First-principles data

r²SCAN run on Yb2Au3In5 (Cmc2_1, no. 36) finished: maximum ρλ over the transport axes = 42.3 ×10⁻¹⁶ Ω m²